Formula; Space group; Method; Result
cubic AlP; -; PBEsol; unit cell volume (8 atoms) 163.4 Å³
zinc-blende InP; F-43m; WC; cell volume V (8 atoms) 202.3 Å³